## TiV2C3 [P-3m1], spin-orbit: if heavy
phonons alone in r2SCAN, at 300 K results
phonon-limited electrical resistivity at 300 K: 48.96 μΩ cm
electronic mean free path ℓ at T = 300 K from r²SCAN, with any spin–orbit coupling correction included: 2.9 nm

## Zr3Fe2In3 [No. 189]
DFT-r2SCAN results
volume-normalised absorption cross-section of a small spherical particle in water over 400–700 nm: 13 μm²/μm³
volume-normalised absorption cross-section of a small spherical particle in water over 700–1350 nm: 4.7 μm²/μm³

## NaBaP3O9 [P212121], interstitial H, in the growth that favours it most
r2SCAN with HSE06 band edges results
E_f(q = +1, E_F = E_VBM): -2.35 eV
E_f(q = -1, E_F = E_VBM): 5.60 eV

## Cs2TiGe3O9 [No. 176]
DFT-r2SCAN results
elastic tensor component C11: 124 GPa
elastic tensor component C12: 27.3 GPa
elastic tensor component C13: 46.2 GPa
elastic tensor component C33: 167 GPa
elastic tensor component C44: 42.0 GPa

## W2TiB2 [No. 127]
SevenNet-0 (machine-learned potential) results
V/N: 11.4 Å^3/atom

## Sc2PtAl3 [No. 194]
DFT-r2SCAN results
plasma energy ħω_p: 2.77 eV
square root of the mean-square Fermi velocity: 2.89 ×10⁵ m/s
ρλ: 20.1 ×10⁻¹⁶ Ω m²
plasma frequency along the direction where it is lowest: 2.21 eV
max. plasma freq.: 3.65 eV
ρ_0λ along the best axis: 11.7 ×10⁻¹⁶ Ω m²

## Ba3Mg2As4 [No. 12]
SOGGA11-X results
calculated direct band gap: 1.826 eV

## SrAu2(SO4)4 [No. 70]
DFT-r2SCAN results
number of 5d electrons per gold atom in filled states: 8.9
occupied Au 5d band centre relative to the VBM: -3.45 eV
number of 3p electrons per sulfur atom in filled states: 1.2
occupied S 3p band centre relative to the VBM: -6.27 eV
number of 2p electrons per oxygen atom in filled states: 4.8
occupied O 2p band centre relative to the VBM: -3.18 eV

## BaSr2SnO [No. 123]
PBE0 results
remark: doubtful: it includes the strain energy of another functional's geometry
enthalpy of mixing ΔH_mix from the Pm-3m end members Ba3SnO and Sr3SnO: 26.23 meV atom⁻¹

## Ba3ZrF10 [No. 63]
DFT-r2SCAN results
G: 27 GPa
Young modulus: 71 GPa

## Ta3Ge2 [P4/mbm]
DFT-r2SCAN results
G: 97.0 GPa
Young modulus: 251 GPa
Poisson's ratio ν: 0.30
volumetric mass density: 13.9 g/cm^3
bulk modulus under hydrostatic loading: 204 GPa
universal anisotropy index A^U: 0.33

## double perovskite Sm2NiMnO6
r2SCAN+U results
remark: 4f levels left out
energy above the convex hull: 0.0 meV atom⁻¹
volumetric mass density: 7.55 g/cm^3
μ_net without 4f moments: 5 μB per formula unit